Cd$_2$SnGeP$_4$ in I$\bar{4}$ by r²SCAN → V/N 24.0 Å³ per atom